Computed values

According to r2SCAN, the lithium copper cadmium sulfide LiCuCdS₂ (space group P3m1, trigonal) has a net magnetic moment of 0.00 μB/formula unit.

At the r2SCAN+rVV10 level, Rb₂Cs₄C₃₂Te₉ (space group Pmm2, orthorhombic) shows a magnetic moment of 0.00 μB per formula unit.

According to r2SCAN+U, the calcium vanadium oxide CaV₄O₉ (space group P4/n, tetragonal) (remark: the magnetic order is undecided) has a net moment of 0.00 μB/formula unit.

According to r2SCAN, the indium carbide In₄C (space group I4/mmm, tetragonal) has a total magnetic moment per formula unit of 0.00 Bohr magnetons.

At the r2SCAN+rVV10 level, PtBa₂Ge₂Si (space group Pmm2, orthorhombic) shows a magnetic moment per formula unit of 0.00 μB.

At the PBE+U level, SrFe3Ge4O12 (space group C2) (remark: another spin order may be lower) shows a total spin moment per formula unit of 4.0 μB.

At the optB86b-vdW level, TmNi₂B₂C (thulium nickel borocarbide) (space group I4/mmm, tetragonal) (remark: 4f moments left out) shows a magnetic moment of 0.00 μB/formula unit.

At the PBE level, Nb3VSe4Te4 (space group P3m1) (remark: another spin order may be lower) shows a total magnetic moment of 0.82 μB per formula unit.

According to HSE06, Be₃Si₃B₂N₈ (space group Pc, monoclinic) has a total magnetic moment of 0.00 μB per formula unit.

According to r2SCAN+rVV10, HfZrBr4 (space group P21/m) has a net magnetic moment of 0.00 μB per formula unit.

According to r2SCAN+rVV10, CoMn₂S₃O₃ (space group Cm, monoclinic) (remark: doubtful; another spin order may be lower) has a total magnetic moment per formula unit of 5.02 μB.

According to r2SCAN+rVV10, the titanium sulfide Ti₂₇S₅₂ (space group C2, monoclinic) (remark: the magnetic order is undecided) has a total magnetic moment of 0.70 μB per formula unit.

At the r2SCAN level, the calcium ruthenium indium phosphide Ca₃RuInP₄ (space group P2₁/m, monoclinic) shows a magnetic moment per formula unit of 0.00 μB.

At the r2SCAN level, the cesium niobium oxide CsNb₂O₅ (space group Pnma, orthorhombic) shows a magnetic moment of 0.00 μB/formula unit.

According to PBEsol, manganese aluminum boride MAB phase (remark: other calculations of this phase find no net moment) has a magnetic moment of 0.62 μB/formula unit.

According to r2SCAN, ScAl4B (space group P6/mmm) has a magnetic moment of 0.00 μB/formula unit.

At the PBEsol level, YCdPb intermetallic (space group I4/mmm, tetragonal) shows a magnetic moment of 0.00 μB/formula unit.

According to r2SCAN+rVV10, VAsO₄ (space group Pbcn, orthorhombic) has a total spin moment of 0.00 μB per formula unit.

According to HSE06, FePb₂AsO₆ (space group Fm3̄m, cubic) (remark: not the ground state) has a net magnetic moment of 5.0 μB per formula unit.

According to vdW-DF3-opt2, Mo2S3 (space group P21/m) has a magnetic moment per formula unit of 0.00 μB.

At the r2SCAN+rVV10 level, SmRhBi (space group Pnma) (remark: 4f moments left out) shows a magnetic moment of 0.00 μB per formula unit.

At the r2SCAN+rVV10 level, Bi₂TeSe₂ (space group R3m, rhombohedral) shows a total magnetic moment of 0.00 μB per formula unit.

According to r2SCAN+rVV10, TcZnO₃F₃ (space group P2₁, monoclinic) has a net magnetisation of 0.00 μB per formula unit.

According to rVV10, 2H-VS2 (space group P63/mmc) (remark: other calculations of this phase find no net moment) has a total spin moment per formula unit of 0.86 μB.